Simulation summary

Ti2Ni2GaSb (space group I-42d, tetragonal), N substituting for Sb / r2SCAN with HSE06 band edges (remark: further charges may be stable) / no. of unpaired e⁻ (charge 0) 0.00 / no. of unpaired e⁻ (charge -1) 1
K3Na2SnP3 (space group Cmce, orthorhombic), vacancy on the Sn sublattice / r2SCAN+rVV10 with HSE06 band edges (remark: further charges may be stable) / no. of unpaired e⁻ (charge +2) 0.00 / no. of unpaired e⁻ (charge +1) 1 / no. of unpaired e⁻ (charge 0) 0.00